Crystal & Symmetry & System & Functional & Result \\
\hline
Si5C2Ge3 & R3m, rhombohedral & at 6 GPa & GGA-PBEsol & lowest optical phonon at the zone centre (negative if imaginary) 51.43 cm⁻¹ \\
2Ha-tantalum diselenide & - & -0.8% uniaxial strain along [1-100] & rVV10 & lowest optical phonon at the zone centre (negative if imaginary) 15.54 cm⁻¹ \\
sodium tin bromide (NaSnBr3) & Cmc21, orthorhombic & +0.5% biaxial strain in the (010) plane & r2SCAN+rVV10 & lowest optical phonon at the zone centre (negative if imaginary) 29.68 cm⁻¹ \\
La2FeNiO6 & R-3, rhombohedral & - & PET-OMat-S (machine-learned potential) & lowest optical phonon at the zone centre (negative if imaginary) 53.07 cm⁻¹ \\
LaAg2 & I4/mmm & - & optB88-vdW & lowest optical phonon at the zone centre (negative if imaginary) 83.46 cm⁻¹ \\
Ga4GeP2Se & I-42m, tetragonal & - & GGA-PBEsol & lowest optical phonon at the zone centre (negative if imaginary) 79.37 cm⁻¹ \\
Au4Cd2Sn3BiSb2 & I-42m, tetragonal & - & GGA-PBEsol & lowest optical phonon at the zone centre (negative if imaginary) 36.15 cm⁻¹ \\
YZn2Al2 & I4/mmm, tetragonal & - & GGA-PBEsol & lowest optical phonon at the zone centre (negative if imaginary) 101.6 cm⁻¹; resistivity from phonons at 300 K (in the basal plane) 10.01 μΩ cm; resistivity from phonons at 300 K (along c) 23.21 μΩ cm; electron-phonon coupling constant λ 0.232; electrons' mean free path at 300 K 15.93 nm \\
Mg2Zn3S4Te & R3m, rhombohedral & - & MACE-MPA-0 (machine-learned potential) & lowest optical phonon at the zone centre (negative if imaginary) 22.04 cm⁻¹ \\
SnHfSi2O8 & Cmm2 & - & PET-MAD-S 1.6 (machine-learned potential) & lowest optical phonon at the zone centre (negative if imaginary) 111.2 cm⁻¹; mean lattice thermal conductivity at 300 K 9.713 W/(m K); mean lattice thermal conductivity at 300 K with a single isotope of each element 9.806 W/(m K) \\
BaSb3 & P21/c, monoclinic & - & GGA-PBEsol & lowest optical phonon at the zone centre (negative if imaginary) 19.33 cm⁻¹; onset of strong absorption (10 per μm) 0.719 eV; reflectance at 589 nm 49.82 %; refractive index at 589 nm 3.602; extinction coefficient at 589 nm 2.745; refractive index at 193 nm 0.800 \\
beta-BaZrP2O8 & - & - & DFT-LDA & lowest optical phonon at the zone centre (negative if imaginary) -51.35 cm⁻¹ \\
RbCa2O6At & R-3, rhombohedral & on the lattice of RbSr2O6At & GGA-PBEsol & lowest optical phonon at the zone centre (negative if imaginary) 53.00 cm⁻¹ \\
HfNbRuZn & I4/mmm, tetragonal & +3.38% shear strain between [001] and [110] & r2SCAN meta-GGA & lowest optical phonon at the zone centre (negative if imaginary) 97.57 cm⁻¹ \\
Zn2SnGeP4 & I-4, tetragonal & +2.4% shear strain between [100] and [001] & r2SCAN meta-GGA & lowest optical phonon at the zone centre (negative if imaginary) 92.99 cm⁻¹; mean electronic relative permittivity 10.59; long-wavelength refractive index (mean over directions) 3.255 \\
SnGeSi6 & Pmm2, orthorhombic & - & DFT-LDA & lowest optical phonon at the zone centre (negative if imaginary) 68.07 cm⁻¹ \\